Calculated properties

MACE-MPA-0 (machine-learned potential) gives PdAu2Zn2 (R-3m) a lowest optical phonon at the zone centre (negative if imaginary) of 81.05 cm⁻¹.